Q: What does r2SCAN with HSE06 band edges give for interstitial Lu in LuY3O6 [C2] (remark: further charges may be stable)?
A: The zero-phonon line energy E_ZPL for capture of a hole by the defect with charge +2 is 3.97 eV, the relaxation energy E_rel (hole capture, initial charge +2) is 0.90 eV, the average vibrational quantum for hole capture by a center of charge +2 is 52 meV, the lower limit on the Huang–Rhys factor for hole capture by a center of charge +2 is 17.5, the crossing-point barrier for nonradiative multiphonon hole capture by the center in charge state +2 is 2.61 eV and the vertical emission energy for radiative hole capture by the +2 state is 3.07 eV.

Task: estimate the r2SCAN with HSE06 band edges result for interstitial Zr in Hf3ZrO8 [P-1] (remark: further charges may be stable).
Answer: zero-phonon line energy E_ZPL for capture of a hole by the defect with charge +3 2.99 eV, relaxation energy E_rel (hole capture, initial charge +3) 0.90 eV, average vibrational quantum for hole capture by a center of charge +3 70 meV, lower limit on the Huang–Rhys factor for hole capture by a center of charge +3 12.9 and vertical emission energy for radiative hole capture by the +3 state 2.09 eV

Q: What does r2SCAN with HSE06 band edges give for Sb on Na's site in Na3SbO3 [I-43m]?
A: The zero-phonon line energy E_ZPL for capture of a hole by the defect with charge 0 is 2.05 eV, the relaxation energy E_rel (hole capture, initial charge 0) is 1.02 eV, the average vibrational quantum for hole capture by a center of charge 0 is 34 meV, the lower limit on the Huang–Rhys factor for hole capture by a center of charge 0 is 30.4, the crossing-point barrier for nonradiative multiphonon hole capture by the center in charge state 0 is 0.26 eV and the vertical emission energy for radiative hole capture by the 0 state is 1.03 eV.

Q: What does r2SCAN with HSE06 band edges give for Sr vacancy in SrMg2S3 [P-3m1] (remark: further charges may be stable)?
A: The E_ZPL (electron capture, initial charge +2) is 2.33 eV, the relaxation energy for electron capture in charge state +2 is 1.51 eV, the average vibrational quantum for electron capture by a centre of charge +2 is 25 meV, the Huang–Rhys factor S (lower bound, electron capture, q = +2) is 61.5, the classical CC-diagram barrier to nonradiative electron trapping by a defect of charge +2 is 0.11 eV and the photoluminescence peak energy for radiative recombination of a conduction-band electron with the defect in charge state +2 is 0.82 eV.

Task: estimate the r2SCAN+rVV10 with HSE06 band edges result for Ni on Ge's site in orthorhombic GeS [Pnma] (remark: further charges may be stable).
Answer: zero-phonon line energy E_ZPL for capture of a hole by the defect with charge -1 0.95 eV, relaxation energy E_rel (hole capture, initial charge -1) 0.24 eV, average vibrational quantum for hole capture by a center of charge -1 25 meV, crossing-point barrier for nonradiative multiphonon hole capture by the center in charge state -1 0.52 eV, vertical emission energy for radiative hole capture by the -1 state 0.71 eV and spectral width of the emission at T = 300 K (h⁺ capture, initial q = -1) 0.27 eV

Task: estimate the r2SCAN+rVV10 with HSE06 band edges result for a vacancy on the zinc sublattice in cadmium zinc selenide Cd2ZnSe3 [Imm2].
Answer: E_ZPL (electron capture, initial charge -1) 0.84 eV, relaxation energy for electron capture in charge state -1 0.46 eV, average vibrational quantum for electron capture by a centre of charge -1 14 meV, Huang–Rhys factor S (lower bound, electron capture, q = -1) 33.3, classical CC-diagram barrier to nonradiative electron trapping by a defect of charge -1 0.08 eV and photoluminescence peak energy for radiative recombination of a conduction-band electron with the defect in charge state -1 0.37 eV

Task: estimate the r2SCAN with HSE06 band edges result for Ho on Ga's site in GaAl3N4 [Pmn21].
Answer: E_ZPL (electron capture, initial charge +1) 4.64 eV, relaxation energy for electron capture in charge state +1 0.61 eV, average vibrational quantum for electron capture by a centre of charge +1 70 meV, Huang–Rhys factor S (lower bound, electron capture, q = +1) 8.7, classical CC-diagram barrier to nonradiative electron trapping by a defect of charge +1 6.68 eV and photoluminescence peak energy for radiative recombination of a conduction-band electron with the defect in charge state +1 4.03 eV

Q: What does r2SCAN with HSE06 band edges give for Al on Sn's site in K2Sn(NH2)6 [R-3]?
A: The E_ZPL (electron capture, initial charge 0) is 1.42 eV, the relaxation energy for electron capture in charge state 0 is 1.13 eV, the average vibrational quantum for electron capture by a centre of charge 0 is 62 meV, the Huang–Rhys factor S (lower bound, electron capture, q = 0) is 18.2 and the classical CC-diagram barrier to nonradiative electron trapping by a defect of charge 0 is 0.02 eV.

Q: What does r2SCAN+rVV10 with HSE06 band edges give for Se on As's site in monoclinic As2Se3 [P21/c] (site 4e at 0.37 0.2 0.76)?
A: The E_ZPL (electron capture, initial charge 0) is 1.06 eV, the relaxation energy for electron capture in charge state 0 is 0.44 eV, the average vibrational quantum for electron capture by a centre of charge 0 is 19 meV, the Huang–Rhys factor S (lower bound, electron capture, q = 0) is 23.1, the classical CC-diagram barrier to nonradiative electron trapping by a defect of charge 0 is 0.22 eV and the photoluminescence peak energy for radiative recombination of a conduction-band electron with the defect in charge state 0 is 0.63 eV.

Q: What does r2SCAN with HSE06 band edges give for a zinc interstitial in monoclinic zinc tungstate (remark: further charges may be stable)?
A: The zero-phonon line energy E_ZPL for capture of a hole by the defect with charge +1 is 3.57 eV, the relaxation energy E_rel (hole capture, initial charge +1) is 0.41 eV, the average vibrational quantum for hole capture by a center of charge +1 is 76 meV, the lower limit on the Huang–Rhys factor for hole capture by a center of charge +1 is 5.4, the crossing-point barrier for nonradiative multiphonon hole capture by the center in charge state +1 is 6.12 eV and the vertical emission energy for radiative hole capture by the +1 state is 3.16 eV.

Task: estimate the r2SCAN with HSE06 band edges result for a sulfur-for-phosphorus substitution in silver cadmium phosphide Ag2Cd3P10 [R3m] (site multiplicity 9, Wyckoff letter b, coordinates 0.18, 0.82, 0.24).
Answer: zero-phonon line energy E_ZPL for capture of a hole by the defect with charge 0 1.21 eV and average vibrational quantum for hole capture by a center of charge 0 22 meV

Task: estimate the r2SCAN with HSE06 band edges result for a vacancy on the zinc sublattice in ZnSiAsP [Cc] (remark: further charges may be stable).
Answer: E_ZPL (electron capture, initial charge +2) 1.30 eV, relaxation energy for electron capture in charge state +2 0.24 eV, average vibrational quantum for electron capture by a centre of charge +2 31 meV, Huang–Rhys factor S (lower bound, electron capture, q = +2) 7.7, classical CC-diagram barrier to nonradiative electron trapping by a defect of charge +2 1.21 eV and photoluminescence peak energy for radiative recombination of a conduction-band electron with the defect in charge state +2 1.07 eV